According to WC, silver tin iodide (AgSnI3) (space group P1, #1) (remark: doubtful) has a unit-cell volume of 174.4 Å³, a number of formula units Z of 1 and a volume per atom of 34.88 Å³. At the LAK level, Hf2NiAl3 (space group R-3m) shows a unit-cell volume (hexagonal axes) of 296.0 Å³, a number of atoms in the cell of 18 and a volume per atom of 16.44 Å³. According to rev-vdW-DF2, mercury oxide (HgO) (space group Ama2, #40) has a unit-cell volume (Z = 8) of 278.7 Å³. According to PET-OMAD-S (machine-learned potential), palladium silicide (PdSi2) (space group Fm-3m, #225) has a unit-cell volume of 190.5 Å³ and a number of atoms in the cell of 12. According to r2SCAN+rVV10, SmH2I (space group R-3m, #166) has a unit-cell volume (hexagonal axes) of 447.8 Å³, a number of atoms in the cell of 24 and a volume per atom of 18.66 Å³. At the PET-OMAD-S (machine-learned potential) level, intermetallic PdAg4 (space group Immm, #71) shows a unit-cell volume (Z = 2) of 161.4 Å³. According to PBEsol, hexagonal-diamond Ge (space group P6_3/mmc, #194) has a unit-cell volume (4 atoms) of 91.13 Å³ and a volume per atom of 22.78 Å³. According to PBE, Hf2ZrTiO8 (space group Pmm2) has a unit-cell volume of 132.5 Å³ and a number of atoms in the cell of 12. At the r2SCAN level, lead lanthanum tin oxide (PbLa2SnO6) (space group R3, #146) shows a unit-cell volume (hexagonal axes, Z = 3) of 487.1 Å³. At the PBEsol level, AuAg5 (space group P4/mmm) shows a unit-cell volume (Z = 1) of 100.1 Å³. At the r2SCAN+rVV10 level, Co2(HPO2S)(HPO3)·2H2O (space group Pca2_1, #29) shows a unit-cell volume (Z = 4) of 810.0 Å³. At the HSE12 level, gold vanadium fluoride (AuVF6) (space group R-3, #148) shows a unit-cell volume (hexagonal axes) of 394.9 Å³ and a number of atoms in the cell of 24. According to PET-OMAD-S (machine-learned potential), calcium lanthanum copper selenide (Ca2LaCuSe4) (space group Cmmm, #65) has a unit-cell volume of 386.7 Å³ and a number of formula units Z of 2. According to PBEsol, at 300 K with vibrations, on the crystal relaxed again in that, calcium platinum oxide (CaPtO3) (space group Cmcm, #63) has a unit-cell volume of 228.2 Å³ and a number of atoms in the cell of 20. At the r2SCAN+rVV10 level, Ge2TeSe (space group P6_3mc, #186) shows a unit-cell volume of 208.2 Å³ and a number of formula units Z of 2. At the LDA level, aluminum boride (Al2B) (space group P-3m1, #164) shows a unit-cell volume (6 atoms) of 73.59 Å³. At the EAM (force field) level, intermetallic FeCo (space group R-3m, #166) shows a unit-cell volume (hexagonal axes, 6 atoms) of 67.74 Å³. At the r2SCAN level, intermetallic Au2Cu (space group Cmcm, #63) shows a unit-cell volume of 188.1 Å³, a number of atoms in the cell of 12 and a volume per atom of 15.67 Å³. At the EAM (force field) level, intermetallic Zr4PdAg (space group P4/mmm, #123) shows a unit-cell volume of 127.2 Å³ and a number of atoms in the cell of 6. According to MS1, intermetallic Ta4AlSn (space group I422, #97) has a unit-cell volume of 215.7 Å³, a number of formula units Z of 2 and a volume per atom of 17.98 Å³. According to r2SCAN, yttrium indium oxide (Y6In2O) (space group Fm-3m, #225) has a unit-cell volume (36 atoms) of 913.0 Å³. According to r2SCAN+rVV10, Ni3TeSe (space group P21/m) has a unit-cell volume (10 atoms) of 156.7 Å³. At the r2SCAN+rVV10 level, Ba3Mn9Sb2As6 (space group I-4m2) shows a unit-cell volume (Z = 2) of 936.8 Å³. According to MACE-MPA-0 (machine-learned potential), cubic PbCsF3 (space group Pm-3m, #221) has a unit-cell volume of 118.3 Å³ and a number of formula units Z of 1. At the MACE-MPA-0 (machine-learned potential) level, ZrHfLaKO6 (space group I-4, #82) shows a unit-cell volume of 280.7 Å³ and a number of formula units Z of 2. According to PBE, yttrium iron antimonide (Y3Fe3Sb4) (space group Fdd2, #43) has a unit-cell volume (80 atoms) of 1783 Å³. According to PBEsol, In2PdAu3Sn3 (space group P3m1) has a unit-cell volume of 205.2 Å³ and a number of formula units Z of 1. At the r2SCAN+U level, Ag3PuI2F6 (space group C2/m) shows a unit-cell volume (24 atoms) of 526.8 Å³. At the r2SCAN level, PbSnSTe (space group P2/m) shows a unit-cell volume of 235.1 Å³ and a number of atoms in the cell of 8. At the SevenNet-0 (machine-learned potential) level, intermetallic LaCuAl (space group P-6m2, #187) shows a unit-cell volume of 67.45 Å³, a number of formula units Z of 1 and a volume per atom of 22.48 Å³. At the EAM (force field) level, L12 Au3Pd shows a unit-cell volume (4 atoms) of 65.57 Å³. At the MACE-MPA-0 (machine-learned potential) level, FeSi-type OsSi (space group P2_13, #198) shows a unit-cell volume of 107.9 Å³ and a number of atoms in the cell of 8.